Calculated properties

At the r²SCAN shifted to the HSE06 gap level, monoclinic strontium hydroxide bromide in C2/m, monoclinic shows a n$_{∞}$ of 1.68, an electronic dielectric constant of 2.84, a 589 nm refractive index of 1.71, an optical birefringence (λ → ∞) of 0.012, a refractive-index anisotropy at 589 nm of 0.012 and an Abbe value of 42. At the r2SCAN level, tetragonal La-Y-In compound LaY$_{9}$In$_{2}$ in P4/mmm, tetragonal shows an electron population outside the atomic regions per formula unit of 0.28. According to r²SCAN+rVV10, tetragonal indium selenide In$_{4}$Se in I4/m, tetragonal (remark: elastically unstable) has a density of 7.03 g/cm3. According to DD-RSH-CAM, Ce2N2Se in P-3m1 has a calculated smallest direct gap of 2.230 eV. According to r2SCAN, tetragonal La-Mg-Sn compound LaMgSn$_{6}$ in P4/mmm, tetragonal has a C11 of 91.5 GPa, a C12 of 36.3 GPa, a C13 of 44.0 GPa, a C33 of 72.9 GPa, a C44 of 24.1 GPa and a C66 of 15.5 GPa. At the r2SCAN level, tetragonal Hf-Pd-Cu compound Hf$_{2}$Pd$_{3}$Cu in P4mm, tetragonal shows a Hf 5d projected DOS at the Fermi level (states/eV per Hf atom) of 0.43, a Pd 4d projected DOS at the Fermi level (states/eV per Pd atom) of 0.085 and a Cu 3d projected DOS at the Fermi level (states/eV per Cu atom) of 0.029. According to HSE06, cubic magnesium oxide in Fm-3m, cubic has a calculated bandgap of 6.7 eV. When it is measured, the band gap is 8.0 eV (rock-salt, approximate value). At the r²SCAN+U level, trigonal protactinium niobium molybdenum oxide PaNbMoO$_{6}$ in P-31c, trigonal shows a mean Bader charge on protactinium atoms of 2.86 e, a mean Bader charge on niobium atoms of 2.55 e, a mean Bader charge on molybdenum atoms of 2.04 e and a mean Bader charge on oxygen atoms of -1.24 e. At the r²SCAN+rVV10 level, orthorhombic C$_{5}$HF$_{4}$N in Pnma, orthorhombic shows a vib. free energy (50 K) of 141 meV per atom, a vib. free energy (100 K) of 139 meV per atom, a vib. free energy (200 K) of 130 meV per atom, a vib. free energy (298 K) of 116 meV per atom, a vib. free energy (600 K) of 50 meV per atom and a vib. free energy (1000 K) of -83 meV per atom. According to r2SCAN, orthorhombic Ti-Ru-Rh-Ir compound TiRuRhIr in Pmmm, orthorhombic has a lightness in the CIE L*a*b* color space of 84, a CIE 1976 a* coordinate of -1, a CIELAB b* (+ yellow, − blue) of -3 and a chroma (C*$_{ab}$) of 4. At the HSE06 level, monoclinic lanthanum technetium oxide LaTcO$_{5}$ in Cc, monoclinic shows a calculated minimum direct band gap of 2.51 eV and a calculated E$_{g}$^SOC of 2.50 eV. According to r²SCAN+U shifted to the HSE06 gap, tetragonal InVCl$_{2}$F in P4/mmm, tetragonal has a real part of the refractive index at 589 nm with the electric field perpendicular to c of 2.15 and an index of refraction for c-polarized light (589 nm) of 2.16. According to r2SCAN, CaIr4B4 in P42/n has a Ca 3d projected DOS at the Fermi level (states/eV per Ca atom) of 0.26, an Ir 5d projected DOS at the Fermi level (states/eV per Ir atom) of 0.77 and a B 2p projected DOS at the Fermi level (states/eV per B atom) of 0.19. According to r2SCAN, hexagonal La-Ni-Al compound LaNi$_{4}$Al in P-6m2, hexagonal has a small-sphere absorption in water over the 400–700 nm range of 18 μm²/μm³ and a small-sphere absorption in water over the 700–1350 nm range of 4.2 μm²/μm³. At the r2SCAN level, the (01-12) surface of dolomite-type SrSn(BO3)2 in R-3 (ending in half a plane of O over B, O, half a plane of O and SrSn, from the bulk band edges) shows a surface IP of 7.8 eV. At the r2SCAN level, Zr4Rh in I4/m shows a C16 of 13.5 GPa.